Computed values

Crystal & Symmetry & Case & Method & Bulk elastic modulus [GPa] \\
\hline
orthorhombic GdRh$_2$Si & Cmcm & - & r²SCAN & 154 \\
tetragonal TiTaAl$_2$ & I4/mmm & - & GGA-PBEsol & 144 \\
Pb$_2$Nd$_2$O$_7$ pyrochlore & - & - & r²SCAN & 153 \\
NaYSe2 & R-3m & -0.8% biaxial strain in the (0001) plane & GGA-PBEsol & 43 \\
WSiC2 & P63mc & - & PET-OMat-S (machine-learned potential) & 218 \\
orthorhombic TaMoN$_2$ & Pmm2 & - & PET-OMat-S (machine-learned potential) & 354 \\
elpasolite Cs$_2$NaScF$_6$ & Fm$\bar{3}$m & - & GGA-PBEsol & 40 \\
tetragonal Rh$_2$CuAl & P4/mmm & - & GGA-PBEsol & 219 \\